r²SCAN gives LaAg2CuF8 (P-1, #2) a bulk modulus B of 69 GPa.

r²SCAN predicts that Ca3Cu2In9 (Immm, #71) has an electric field gradient (EFG) Vzz at copper nuclei of -0.80 ×10²¹ V/m², an EFG asymmetry parameter η at the Cu site of 0.11, a Cu NQCC (absolute value) of 4.28 MHz and a highest Cu NQR frequency of 2.14 MHz.

r2SCAN+U predicts that Ba3Fe2TeO9 (P63mc, #186) (calculated at 600 K) has a κ_lat (a axis) of 1.6 W/m-K, a LTC along the b-axis of 1.6 W/m-K and a lattice thermal conductivity along the c axis of 1.5 W/m-K.

r²SCAN predicts that Sc3Ni20P6 (Fm-3m, #225) has a reflectance at a wavelength of 450 nm of 52 %, a reflectance at a wavelength of 550 nm of 50 %, a reflectance at a wavelength of 633 nm of 51 % and a reflectance at a wavelength of 650 nm of 51 %.

r2SCAN+U gives FeGe2O4 (Imma) a stiffness coefficient c44 of 85.0 GPa, a stiffness coefficient c55 of 67.1 GPa and a stiffness coefficient c66 of 21.1 GPa.

r2SCAN+rVV10 predicts that SnCl4 (P21/c, #14) has an electron DOS mass mde of 0.84 mₑ, a CB effective density of states at 300 K of 1.9e+19 cm⁻³, a gap to the next-higher conduction band of 0.40 eV, an effective mass of a hole (m*h) of 6.6 mₑ, a hole DOS mass mdh of 7.1 mₑ and a NV (300 K) of 4.8e+20 cm⁻³.

r²SCAN gives DyAu2Si2 (I4/mmm, #139) a color coordinate L* of 76, an a* of -1, a b* coordinate in CIELAB colour space of -1 and a CIELAB chroma of 2.

r²SCAN predicts that SmF3 (Pnma) has an electron DOS mass mde of 5.4 mₑ, a CB effective density of states at 300 K of 3.1e+20 cm⁻³, a gap to the next-higher conduction band of 0.00 eV, an effective mass of a hole (m*h) of 10 mₑ, a hole DOS mass mdh of 22 mₑ and a NV (300 K) of 2.5e+21 cm⁻³.

HSE06+D3(BJ) predicts that HfZr2NbTe8 (P2/m, #10) has a computed energy band gap of 0.00 eV.

r2SCAN+rVV10 predicts that YAgP2Se6 (P-31c, #163) has an energy above the convex hull of 0.0 meV atom⁻¹, an E_coh per atom of 3.75 eV/atom and a calculated density of 4.77 g/cm^3.

HSE06 predicts that C5H7N2O3PZn (P21/c, #14) has a computed Eg (1L) of 4.21 eV.

PBEsol predicts that La2AsSe (P4/mmm, #123) has an electrical resistivity at 300 K of 19.5 uOhm cm.

r2SCAN+rVV10 predicts that C18H26Mo4N6O14 (P-1, #2) has a minimum hydrogen–oxygen bond distance d_min of 0.97 Å, a minimum hydrogen–carbon bond distance d_min of 1.08 Å, a minimum nitrogen–carbon bond distance d_min of 1.31 Å and a minimum molybdenum–oxygen bond distance d_min of 1.68 Å.

r2SCAN+rVV10 predicts that C11H13FN2O5 (P-1) has an electric field gradient (EFG) Vzz at fluorine nuclei of 28.7 ×10²¹ V/m² and an EFG asymmetry parameter η at the F site of 0.04.

r²SCAN predicts that Pd4Ag3Te (I4/mmm, #139) has an average interband ε₂ between 800 and 2500 nm of 30.

rVV10 gives a free-standing 2D crystal of Ga6Se5S (Cm, #8) (number of layers: 1) a cleavage energy Ecl of 0.33 J/m2.

r2SCAN+rVV10 gives a random solid solution of Ta0.25W0.75S2 (R3m, #160) a V/N of 18.3 Å³ per atom.

PBEsol gives the neutral Fe_{S} defect in alpha-FeSO4 (36-atom supercell) (remark: doubtful: it relaxed to a cell whose proportions differ from the given one's by over 8%) a DOS near EF (about ±0.4 eV) of 0.354 states/eV per atom, a degree of spin polarisation around EF of -88.32 %, a total spin moment ms of the cell of 22 Bohr magnetons and a largest atomic spin magnetic moment of 3.547 Bohr magnetons.

PBEsol predicts that IrRhCdGa (F-43m) has a computed energy band gap of 0.00 eV.

SevenNet-0 (machine-learned potential) predicts that Cs2KInCl4 (Cm, #8) has a V/N of 39.2 Å³ per atom.

HSE06 predicts that NaBa2YTi4O12 (P2/c, #13) has a computed Eg^SOC of 5.78 eV, a calculated density of 4.10 g/cm^3 and an energy relative to competing phases of 20 meV atom⁻¹.

r²SCAN gives a neutral S vacancy in stannite Cu2CdSnS4 (I-42m) (S-rich) an unrelaxed E_form of 2.92 eV and a change in total magnetic moment of 0.0 Bohr magnetons.

OFR2 predicts that PbSn2ZnTe4 (C2/m, #12) has a DOS near EF (about ±0.2 eV) of 0.134 states/eV per atom.

r2SCAN with HSE06's shift gives HfSiYON glass (29.9 at.% Hf, 4.5 at.% Si, 3 at.% Y, 41.3 at.% O and 21.3 at.% N) (remark: a learned potential made the glass) a computed optical band gap Eg from the Tauc plot of 3.526 eV and an index of refraction (n) for 633 nm light of 2.269.